First-principles data

| compound | symmetry | theory | remark | result | experimental value |
|---|---|---|---|---|---|
| Heusler Fe2VSn | - | vdW-DF2 | - | spin moment per Fe atom 1.57 μB; spin moment per V atom 0.00 μB | - |
| berthierite (FeSb2S4) | Pnma | revPBE | it relaxed far from the starting structure | spin moment per Fe atom 3.14 μB | - |
| FeGe(OH)6 | P1, #1 | MS2 | - | spin moment per Fe atom 0.00 μB | - |
| gamma′-tetrairon nitride | - | vdW-DF2 | - | spin moment per Fe atom 2.96 μB | ordered moment 2.01 μB (γ' antiperovskite, for Fe, face-centre site Fe II) |